DFT results

Calculations on NbHfCSb in #186 with DFT-LDA yield a cell volume (Z = 2) of 128.2 Å³. Calculations on rock-salt InN with rev-vdW-DF2 yield a cell volume of 104.8 Å³ and a number of formula units Z of 4. With r2SCAN meta-GGA, we obtain for Cr₂MgC in #194 a cell volume of 107.0 Å³ and a number of formula units Z of 2. With DFT (PBEsol), we obtain for CaMn2Sb2 in P21/m a cell volume of 208.2 Å³ and a number of atoms in the cell of 10. With r2SCAN meta-GGA, we obtain for WV in #221 a cell volume (Z = 1) of 28.83 Å³. With DFT (PBEsol), we obtain for Nb₃Hf₅ in #51 a cell volume (80 atoms) of 1607 Å³. Calculations on Cu₂CsBr₃ in #63 with vdW-DF2 (remark: doubtful: it relaxed to a cell whose proportions differ from the given one's by over 8%) yield a cell volume of 790.0 Å³, a number of atoms in the cell of 24 and a volume per atom of 32.92 Å³. With r²SCAN+U, we obtain for V₃ScNaO₅ in #26 a cell volume (40 atoms) of 430.0 Å³ and a volume per atom of 10.75 Å³.